## B₆Ca₃Co₇Ni₂ in Cmmm
r²SCAN results
magnetic moment per formula unit: 0.88 μB

## Mg₂O₃Zn in Immm
HSEsol results
total spin moment per formula unit: 0.00 μB

## Lu₁₂Mg₃Ni₂ in I4/mmm
r²SCAN results
net magnetic moment per f.u.: 1.72 Bohr magnetons

## Al₃BaPd₂ in P6/mmm
r2SCAN+rVV10 results
total spin moment per formula unit: 0.00 μB